DFT results

PBEsol, quasi-harmonic to first order, at constant pressure, with the electrons' part, if any predicts that Pr2MgAu5Zn2 in R-3m has a Cp at 300 K (PBEsol) of 255 J/(mol K).
PBEsol, quasi-harmonic to first order, at constant pressure predicts that Hf₄In₃ in P6/mmm, no. 191 has a Cp at 300 K (PBEsol) of 173.6 J/(mol K).
PBEsol, quasi-harmonic to first order, at constant pressure predicts that Sc2Pt5In4 in P3m1 has a Cp at 300 K (PBEsol) of 277 J/(mol K).
PBEsol, quasi-harmonic to first order, at constant pressure, with the electrons' part, if any gives ThPt4Ge12 in Im-3 a Cp at 300 K (PBEsol) of 415 J/(mol K).